Calculated properties

crystal, symmetry, method, shear modulus G [GPa], Young's modulus E [GPa], Poisson's coefficient ν, crystal density [g/cc], bulk modulus B [GPa], universal elastic anisotropy (AU)
Sr2Ag3, Cmcm, DFT (r2SCAN), 14.6, 38.6, 0.32, 5.74, 34.0, 0.36